DFT results

Within SevenNet-l3i5 (machine-learned potential), Ca2NiAuN (P4/mmm) is found to have a cell volume V of 93.93 Å³ and a number of atoms in the cell of 5.
Ge3Sb4 (R-3m) was studied in rev-vdW-DF2, where its unit cell volume (hexagonal axes, Z = 3) equals 537.4 Å³.